compound & symmetry & method & result \\
\hline
tetragonal HfZrGe2 & P4/mmm, tetragonal & LDA & unit cell volume 76.28 Å³; number of formula units Z 1; volume per atom 19.07 Å³ \\
YOCl & R-3m & optB86b-vdW & unit cell volume (hexagonal axes) 343.1 Å³; number of atoms in the cell 18 \\
MnB4 & Immm & r2SCAN & unit cell volume (10 atoms) 72.77 Å³ \\
orthorhombic CsAg2Cl3 & Cmcm, orthorhombic & SevenNet-l3i5 (machine-learned potential) & unit cell volume 808.8 Å³; number of formula units Z 4; volume per atom 33.70 Å³ \\
CrRh6Al5 & Immm & r2SCAN & unit cell volume (Z = 2) 319.9 Å³; volume per atom 13.33 Å³ \\
monoclinic Nb2S & C2/m, monoclinic & r2SCAN+rVV10 & unit cell volume (Z = 8) 419.5 Å³ \\
tetragonal MgHg4Te5 & I-4m2, tetragonal & r2SCAN+D3(BJ) & unit cell volume (20 atoms) 690.1 Å³ \\
trigonal Y2STeH2 & P-3m1, trigonal & r2SCAN & unit cell volume (Z = 1) 103.7 Å³ \\
CaAg2SiSeS3 & P1 & r2SCAN & unit cell volume (Z = 1) 177.2 Å³; volume per atom 22.16 Å³ \\
tetragonal MoRu2Co & P4/mmm, tetragonal & MS2 & unit cell volume (Z = 1) 51.90 Å³; volume per atom 12.97 Å³ \\
trigonal PbSi5C5Sn & P3m1, trigonal & PBEsol & unit cell volume (Z = 1) 166.8 Å³; volume per atom 13.90 Å³ \\
hexagonal Co6BGe2 & P-62m, hexagonal & PET-OMat-S (machine-learned potential) & unit cell volume 97.56 Å³; number of atoms in the cell 9 \\
orthorhombic Tl2Fe3S4 & Ibam, orthorhombic & r2SCAN & unit cell volume (36 atoms) 779.8 Å³; volume per atom 21.66 Å³ \\
cubic CsVP2 & Fd-3m, cubic & PET-OMAD-S (machine-learned potential) & unit cell volume (Z = 8) 1025 Å³ \\
orthorhombic NaCr2O4 & Imma, orthorhombic & r2SCAN+U & unit cell volume 307.7 Å³; number of atoms in the cell 28; volume per atom 10.99 Å³ \\
LaPd2Al & P63/mmc & mBEEF & unit cell volume (Z = 2) 164.5 Å³ \\
VS2Br2 & C2/m & r2SCAN+rVV10 & unit cell volume 464.6 Å³; number of formula units Z 4 \\
trigonal Al3PAs2 & P3m1, trigonal & PBE & unit cell volume (6 atoms) 135.7 Å³ \\
trigonal Ge2Bi2Te5 & - & LDA & unit cell volume (Z = 1) 262.1 Å³ \\
rhombohedral HgSn8 & R-3m, rhombohedral & r2SCAN+rVV10 & unit cell volume (hexagonal axes, Z = 3) 979.0 Å³; volume per atom 36.26 Å³ \\
monoclinic Sr7Co6O19 & P2/c, monoclinic & r2SCAN & unit cell volume 761.0 Å³; number of atoms in the cell 64 \\
hexagonal CsVH3 & P6_3/mmc, hexagonal & r2SCAN+rVV10 & unit cell volume 172.4 Å³; number of formula units Z 2 \\
Pb2SnS2Te & P3m1 & PET-MAD-S 1.6 (machine-learned potential) & unit cell volume 172.0 Å³; number of atoms in the cell 6; volume per atom 28.66 Å³ \\
tetragonal Ca4AsSe2Cl & I4/mmm, tetragonal & B1WC & unit cell volume 405.4 Å³; number of atoms in the cell 16; volume per atom 25.34 Å³ \\
orthorhombic TaNbCN & Pmma, orthorhombic & PBEsol & unit cell volume (8 atoms) 85.35 Å³; volume per atom 10.67 Å³ \\
chalcopyrite cadmium germanium arsenide & - & r2SCAN & unit cell volume (16 atoms) 404.2 Å³ \\
tetragonal CaPb & P4/mmm, tetragonal & PET-OMAD-S (machine-learned potential) & unit cell volume 57.29 Å³; number of atoms in the cell 2 \\
Al4P3As & R3m & GFN1-xTB (tight binding) & unit cell volume (hexagonal axes) 515.2 Å³; number of formula units Z 3; volume per atom 21.47 Å³ \\
Ni2Cu5 & C2/c & SevenNet-l3i5 (machine-learned potential) & unit cell volume (28 atoms) 320.7 Å³; volume per atom 11.45 Å³ \\
orthorhombic Pt3Hg5 & Cmmm, orthorhombic & PBEsol & unit cell volume (16 atoms) 291.2 Å³ \\
triclinic H12CuGeN2O6 & P-1, triclinic & rev-vdW-DF2 & unit cell volume (22 atoms) 157.6 Å³ \\
trigonal CaTiTeO6 & P312, trigonal & PBEsol & unit cell volume (9 atoms) 115.1 Å³ \\